formula, symmetry, theory, largest altermagnetic splitting [eV], mean altermagnetic splitting [eV], lead of the best altermagnetic order over the best other [meV per magnetic atom]
monoclinic Co₂O(AsO₄), No. 15, r²SCAN, 0.33, 0.052, 47.2
rhombohedral GdCuO₃, No. 167, r2SCAN+U, 0.14, 0.023, 1.0